Computed values

* Bi2 S2 Te1 (R3m), electron carriers: HSE06+SOC maximum power factor per unit relaxation time (PF/τ) for Seebeck magnitudes ≥ 100 μV/K at 600 K 6.0 ×10¹⁰ W/(m K² s)
* Al6Ge5 (R-3c): r2SCAN volume per atom 20.1 Å³/atom
* Ba1 S1 Sr1 Te1 (R3m): LDA lowest zone-center optical phonon frequency (negative if imaginary) 86.17 cm^-1
* calcite-type manganese(II) carbonate: r2SCAN+U ⟨V_Bader⟩(Mn) 10.0 Å^3, ⟨V_Bader⟩(C) 3.0 Å^3, ⟨V_Bader⟩(O) 12.9 Å^3
* Mn1 Mo1 Se4 (Cm): r2SCAN mean-field transition temperature TMF 776 K, ΘCW -275 K, magnon band width 393 meV, maximum magnon velocity v_max 76 km s⁻¹, slowest magnon speed 26 km s⁻¹
* In1 K2 Li1 P2 (Ibam): r2SCAN+rVV10 unsigned quadrupole coupling constant (QCC) of Li 0.078 MHz, highest-frequency Li NQR line 0.043 MHz, electric field gradient Vzz at In -1.77 ×10²¹ V/m², EFG asymmetry (In) 0.67, unsigned quadrupole coupling constant (QCC) of In 33.0 MHz, highest-frequency In NQR line 5.30 MHz
* Cl4 Hf2 Se1 Te3 (Cm): HSE06+D3 theoretical Eg (direct) 1.307 eV
* Co3 Fe2 Sb4 (Cm): r2SCAN (remark: doubtful: it includes the strain energy of another functional's geometry) mixing enthalpy with respect to I4/m Fe5Sb4 and I4/m Co5Sb4 -39.92 meV atom⁻¹